monoclinic WTi5C3 in Cm, No. 8
functional: PET-MAD-S 1.6 (machine-learned potential)
cell volume V: 232.9 Å³
number of atoms in the cell: 18

tetragonal ordered Hg0.5Cd0.5Se0.75Te0.25 in P-4m2, No. 115
functional: PET-OMat-S (machine-learned potential)
unit cell volume (8 atoms): 254.6 Å³
volume per atom: 31.83 Å³

tetragonal ordered Zn0.5Hg0.5SnAs2 in I-4, No. 82
functional: mBEEF
unit cell volume: 430.8 Å³
number of atoms in the cell: 16

tetragonal Zn2InMo in P4/mmm, No. 123
functional: PET-OMat-S (machine-learned potential)
conventional cell volume (4 atoms): 70.70 Å³

trigonal K6Po2O in P-3m1, No. 164
functional: r2SCAN+rVV10
unit cell volume: 301.4 Å³
number of formula units Z: 1

cotunnite (lead dichloride) in Pnma, No. 62
functional: optB86b-vdW
cell volume V (12 atoms): 312.1 Å³

SrAs2O6 in P-31m
functional: SG4
unit cell volume (9 atoms): 113.3 Å³
volume per atom: 12.59 Å³

Rb2KBiO3 in P213
functional: HSE06
conventional cell volume: 695.8 Å³
number of formula units Z: 4

orthorhombic Rb2Se3 in Cmc21, No. 36
functional: r2SCAN+rVV10
conventional cell volume: 660.6 Å³
number of formula units Z: 4

orthorhombic Pd5AgTa4 in Cmmm, No. 65
functional: r2SCAN+rVV10
unit cell volume: 318.1 Å³
number of formula units Z: 2
volume per atom: 15.91 Å³

YRhPtSi2 in I-4m2
functional: r2SCAN
conventional cell volume: 164.7 Å³
number of formula units Z: 2

tetragonal potassium monouranate in I4/mmm, No. 139
functional: SevenNet-0 (machine-learned potential)
volume of the unit cell: 255.2 Å³
number of formula units Z: 2